Simulation summary

Cs2GaH4F in P4/mmm, on the lattice of Cs2AlH4F by RS-DDH -> lowest photon energy hν with α ≥ 10 μm⁻¹ 5.558 eV, reflectivity R(λ = 589 nm) 6.226 %, real part of the complex refractive index at 589 nm 1.665, k at 589 nm 0.000, real part of the complex refractive index at 193 nm 1.970, k at 193 nm 0.360
BaZnPtTe3 in Cmc21 by r2SCAN -> E_f -0.96 eV per atom